Computed values

With PET-OMAD-S (machine-learned potential), we obtain for W2Ta2Si3Ge in #25 a unit cell volume of 122.6 Å³ and a number of formula units Z of 1. Calculations on HfSnS4 in Cm with PBE+D3(BJ) yield a unit cell volume of 268.0 Å³, a number of formula units Z of 2 and a volume per atom of 22.33 Å³.